Li2SrI4 (C2/m) was studied in LC-ωPBE, where its calculated electronic band gap equals 9.91 eV. MoCo3 (I4/mmm) (with the lattice vectors of MoPt3) was studied in EAM (force field), where its lowest zone-center optical phonon frequency (negative if imaginary) equals 96.41 cm-1. Ca2La3Ir2 (C2/m) was studied in r2SCAN, where its CIELAB lightness equals 74, its color coordinate a* equals 3, its CIE b* equals 2 and its C* equals 4. Fr2LiLuCl6 (Fm-3m) was studied in r2SCAN+rVV10, where its m*_DOS (electrons) equals 3.4 mₑ, its Nc at 300 K equals 1.6e+20 cm⁻³, its energy separation between the two lowest conduction bands equals 0.00 eV, its effective mass of holes equals 2.4 mₑ, its hole DOS mass mdh equals 9.2 mₑ and its VB effective density of states at 300 K equals 7e+20 cm⁻³. Within r2SCAN, LiCdPO4 (Pna21) is found to have an rms vibrational amplitude of Li in the a direction at 298 K of 0.147 Å, a square root of the b-axis mean-square displacement of Li at 298 K of 0.157 Å, a √⟨u_c²⟩ of Li at 298 K of 0.143 Å, an rms vibrational amplitude of Cd in the a direction at 298 K of 0.086 Å, a square root of the b-axis mean-square displacement of Cd at 298 K of 0.093 Å and a √⟨u_c²⟩ of Cd at 298 K of 0.082 Å. An In monovacancy in AgMg2InTe4 (I-42m) (growth conditions most conducive to defect formation) was studied in r2SCAN+rVV10 with HSE06 band edges, where its E_form at the VBM (q = +3) equals 1.93 eV, its E_form at the VBM (q = +2) equals 1.84 eV, its E_form at the VBM (q = 0) equals 2.43 eV, its E_form at the VBM (q = -1) equals 3.35 eV, its E_form at the VBM (q = -2) equals 4.44 eV and its E_form at the VBM (q = -3) equals 6.17 eV. cubic YSe(100)/L12 VRh3(100) was studied in r2SCAN+rVV10, where its W_sep equals 2.83 J/m², its minimum interfacial distance equals 2.51 Å and its contact potential equals -2.14 eV. YAu2Si2 (1 0 3) (I4/mmm) was studied in RPBE, where its O adsorption energy (RPBE) equals -1.29 eV. LiCa2InCl6 (R3) was studied in r2SCAN + SOC, where its band gap Eg including spin-orbit coupling (r2SCAN) equals 3.69 eV. Pb3Zn2SeTe4 (R3m) was studied in HSE06, where its average DOS within approximately ±0.2 eV of the Fermi level equals 0.042 states/eV per atom. Within r2SCAN+U, Ca3FeRhO6 (R-3c) is found to have a magnetic moment of 0.00 μ_B/atom. Within r2SCAN, SrAu3Be (P4/nmm) is found to have an average QTAIM charge of Sr of 1.48 e, an average QTAIM charge of Au of -0.99 e and an average QTAIM charge of Be of 1.50 e. Ir4InSn6 (I-42m) was studied in r2SCAN, where its CIELAB lightness equals 71, its color coordinate a* equals -1, its CIE b* equals -4 and its C* equals 4. Within r2SCAN+rVV10, La6MnSb2 (P-62m) is found to have an E_form of -0.70 eV per atom. Sc8RhCu2 (C2/m) was studied in r2SCAN, where its average volume of scandium atoms by Bader partitioning equals 14.3 Å³, its average volume of rhodium atoms by Bader partitioning equals 41.0 Å³ and its average volume of copper atoms by Bader partitioning equals 33.5 Å³. TlCm3O6 (Cmc2_1) was studied in HSE06, where its calculated electronic band gap equals 1.85 eV.